## Na8Ga2O7 [#14], Ga vacancy, site 4e at 0.19 0.72 0.15
r2SCAN with HSE06 band edges results
remark: further charges may be stable
(−/2−) defect level above the top of the valence band: 2.36 eV
(−/2−) defect level below the bottom of the conduction band: 1.62 eV
(2−/3−) defect level above the top of the valence band: 3.24 eV
(2−/3−) defect level below the bottom of the conduction band: 0.74 eV

## Ag2ScInO4 [#164], N atom occupying an O lattice site, site 2d at 1/3 2/3 0.41
hybrid DFT (HSE06) results
remark: further charges may be stable
(0/−) defect level above the top of the valence band: 0.92 eV
(0/−) defect level below the bottom of the conduction band: 1.26 eV

## AgCd2InS4 [#121], Y atom occupying a Cd lattice site
hybrid DFT (HSE06) results
(+/0) defect level above the top of the valence band: 1.74 eV
(+/0) defect level below the bottom of the conduction band: 0.03 eV

## Ge(SeO3)2 [#205], Sb atom occupying a Ge lattice site
r2SCAN with HSE06 band edges results
remark: further charges may be stable
(+/−) defect level above the top of the valence band: 4.10 eV
(+/−) defect level below the bottom of the conduction band: 0.99 eV

## alpha-NaFeO2-type potassium bismuth sulfide, F atom occupying a S lattice site
hybrid DFT (HSE06) results
remark: further charges may be stable
(+/−) defect level above the top of the valence band: 2.08 eV
(+/−) defect level below the bottom of the conduction band: 0.06 eV

## rutile (titanium dioxide), Ga atom occupying a Ti lattice site
hybrid DFT (HSE06) results
remark: further charges may be stable
(+/−) defect level above the top of the valence band: 0.39 eV
(+/−) defect level below the bottom of the conduction band: 3.01 eV

## HgInAsSe [R3m], Hg on In's site
r2SCAN+rVV10 with HSE06 band edges results
(0/−) defect level above the top of the valence band: 0.02 eV
(0/−) defect level below the bottom of the conduction band: 0.18 eV

## CsTeSe3 [#14], N atom occupying a Se lattice site, site 4e at 0.12 0.6 0.47
hybrid DFT (HSE06) results
remark: further charges may be stable
(0/−) defect level above the top of the valence band: 0.30 eV
(0/−) defect level below the bottom of the conduction band: 1.00 eV

## ErMoO4F [#14], O on the F site
hybrid DFT (HSE06) results
remark: 4f levels left out
(3+/2+) defect level above the top of the valence band: 0.27 eV
(3+/2+) defect level below the bottom of the conduction band: 4.97 eV
(2+/+) defect level above the top of the valence band: 1.26 eV
(2+/+) defect level below the bottom of the conduction band: 3.98 eV
(+/0) defect level above the top of the valence band: 1.81 eV
(+/0) defect level below the bottom of the conduction band: 3.43 eV

## rock-salt LaP [Fm-3m], interstitial H
hybrid DFT (HSE06) results
(+/0) defect level above the top of the valence band: 0.13 eV
(+/0) defect level below the bottom of the conduction band: 0.00 eV

## monoclinic hafnia, N atom occupying an O lattice site neighboring an Y atom occupying a Hf lattice site
hybrid DFT (HSE06) results
remark: the host may rearrange around N_O–Y_Hf(+1)
(+/2−) defect level above the top of the valence band: 2.04 eV
(+/2−) defect level below the bottom of the conduction band: 3.65 eV

## SrMg2S3 [#164], Cl atom occupying a S lattice site, site 1b at 0 0 0.5
hybrid DFT (HSE06) results
(+/0) defect level above the top of the valence band: 3.50 eV
(+/0) defect level below the bottom of the conduction band: 0.03 eV